PBEsol run on Cd3HgS2Se2 [R3m], +2% biaxial strain in the (10-10) plane (remark: doubtful: the gap is so narrow that the bands may be crossed or inverted) finished: calculated electronic band gap = 0.04 eV
r2SCAN run on PtIn2/AlN (0001) metal-semiconductor junction finished: interfacial energy γ = 2.13 J m⁻²
r2SCAN with HSE06 band edges run on Na2Te2O5 (sodium ditellurite) [C2/c], Na self-interstitial (Na_{i}) (remark: further charges may be stable) finished: zero-phonon line energy E_ZPL for capture of a hole by the defect with charge 0 = 2.62 eV, lattice reorganization energy λ (h⁺ capture, initial q = 0) = 1.73 eV, mean energy of the phonons coupled to hole capture by a centre of charge 0 = 39 meV, lower limit on the Huang–Rhys factor for hole capture by a center of charge 0 = 44.8, classical NMP hole-capture barrier (initial charge state 0) = 0.12 eV, luminescence band maximum for radiative capture of a hole by the defect with charge 0 = 0.89 eV
PBEsol+DMFT run on Na2CoS2 [Ibam] finished: long-time d-shell moment in the paramagnet (maximum over sites) = 2.718 μ_B, max. instantaneous d moment = 2.776 μ_B
r2SCAN+SOC run on AuTe2Cl [Cmcm], hole transport (remark: The undoped crystal's own electrons and holes change the coefficient by 10 μV/K or more up to 10²⁰ per cm³ at 300 K, up to 10²⁰ at 600 K and up to 10²⁰ at 900 K, and the second set's often at heavier doping and lower temperature too. Those values, of which some even have their sign reversed, hang on the overlap, and on giving electrons and holes the same relaxation time. r2SCAN can close a real gap. HSE06 gives these bands no gap) finished: Seebeck coefficient α for a doping density of 1e+18/cm³ at 300 K = -3 uV/K, Seebeck coefficient α for a doping density of 1e+19/cm³ at 300 K = -2 uV/K, Seebeck coefficient α for a doping density of 1e+21/cm³ at 300 K = 16 uV/K
r2SCAN+rVV10 run on I-42d AgAlS2(101) on P63/mmc BN(0001) finished: work per unit area to separate the interface into two free surfaces = 0.278 J m⁻², minimum atom–atom distance between film and substrate = 3.20 Å, dipole potential step across the interface = 0.371 eV
HSE06 run on defect chalcopyrite cadmium indium selenide [I-4] finished: high-frequency relative permittivity = 6.41, refractive index = 2.53, birefringence magnitude = 0.012, optical reflectivity at photon energies below Eg = 0.188, electronic polarizability αe = 30.7 Å³ per formula unit
r2SCAN run on GeInF5 [C2/c] (remark: without LO-TO splitting) finished: highest phonon wavenumber at q = 0 (without LO–TO splitting) = 560 1/cm
HSE06 run on W2MoSnC4 [P3m1] (remark: without LO-TO splitting) finished: highest phonon wavenumber at q = 0 (without LO–TO splitting) = 753 1/cm
PBEsol run on RbK3Ag4Se4 [I4mm] finished: atomic volume = 25.6 Å³ per atom
r2SCAN run on Ca3UO6 [R-3] finished: elastic stiffness constant C11 = 170 GPa, elastic stiffness constant C12 = 65.2 GPa, elastic stiffness constant C13 = 78.8 GPa, elastic stiffness constant C33 = 143 GPa, elastic stiffness constant C44 = 40.9 GPa, elastic stiffness constant C14 = 0.1 GPa
r2SCAN run on maslovite (BiPtTe) finished: r.m.s. band velocity at the Fermi level = 0.56 ×10⁶ m/s, ħω_ln = 9.2 meV, α²F(ω)/ω-weighted RMS phonon energy = 11 meV, Eliashberg function moment 2∫ω α²F(ω) dω = 54 meV², energy below which phonons contribute 50% of the EPC constant λ = 8.5 meV, high-energy cut-off of the phonon spectrum = 18 meV
r2SCAN+rVV10 run on amorphous Hf74Al17Si9 oxide (remark: a learned potential made the glass) finished: Cahill–Pohl κ_min at 300 K = 0.97 W/mK, glass-limit thermal conductivity from Cahill's formula for T ≫ ΘD = 1.1 W/mK, longitudinal speed of sound = 4.99 km/s, transverse sound velocity = 2.64 km/s
r2SCAN+U shifted to the HSE06 gap run on MnF3 (manganese(III) fluoride) [P321] finished: refractive index in the long-wavelength limit = 1.76, high-frequency relative permittivity = 3.09, n(589 nm) = 1.86, optical birefringence (λ → ∞) = 0.061, double refraction for 589 nm light = 0.083, photon energy at which the direct absorption coefficient reaches 1 μm⁻¹ = 2.61 eV
r2SCAN with HSE06 band edges run on Re on Ga2AsSb(001) (remark: this method failed a lab check: a barrier's change between two contacts on one III–V crystal; this method failed a lab check: a barrier's change between two nitrides or other such compounds on Si or Ge) finished: electron barrier height = 0.13 eV, hole barrier height = 0.28 eV
r2SCAN+rVV10 run on (001)-oriented NbMoSi surface [Pnma], 16.1 Å film finished: WF = 4.56 eV
r2SCAN run on Sc7TaB16 [P6/mmm] finished: density = 4.70 g cm⁻³, formation energy ΔEcp relative to the most competing phases = -2 meV per atom, crystal binding energy relative to isolated atoms = 6.54 eV/atom, density of states at the Fermi energy = 0.23 per eV per atom
r2SCAN+rVV10 run on Li2ZrF6 (20-21) with an Ag (111) overlayer (remark: this method failed a lab check: work of separation) finished: work per unit area to separate the interface into two free surfaces = 0.240 J m⁻²
r2SCAN shifted to the HSE06 gap run on Rb2(PF6)Cl [C2/m] finished: refractive index in the long-wavelength limit = 1.44, high-frequency relative permittivity = 2.09, n(589 nm) = 1.45, optical birefringence (λ → ∞) = 0.014, double refraction for 589 nm light = 0.015, Abbe value = 73
GW (G0W0 from r2SCAN) run on SiGe5N8 [Pm], +3.6% shear strain between [001] and [010] finished: calculated electronic band gap = 4.61 eV
HSE06 run on MgAl2Te2Se2 [P1] finished: high-frequency relative permittivity = 5.67, refractive index = 2.38, birefringence magnitude = 0.065, optical reflectivity at photon energies below Eg = 0.167, electronic polarizability αe = 29.2 Å³ per formula unit
r2SCAN run on GdLu(PO4)2 [I-4m2] finished: site-projected magnetic moment of Gd = 6.87 μ_B
PBEsol run on K2CdSnS4 [I-4], at 2 GPa finished: lowest q = 0 optical phonon frequency ν_opt (minus sign if imaginary) = 55.61 1/cm, direction-averaged optical dielectric constant = 4.953, long-wavelength index of refraction (isotropic average) = 2.226, refractive index difference ne − no = -0.130
r2SCAN run on NaZnSH [R-3m], on the lattice of NaZnSeH finished: lowest q = 0 optical phonon frequency ν_opt (minus sign if imaginary) = 53.66 1/cm, direction-averaged optical dielectric constant = 4.090, long-wavelength index of refraction (isotropic average) = 2.022, refractive index difference ne − no = -0.213